Computed values

Q: What does r2SCAN+SOC give for Sc2AuGa3 [P3m1, trigonal]?
A: The unit cell volume (Z = 1) is 109.4 Å³ and the volume per atom is 18.23 Å³.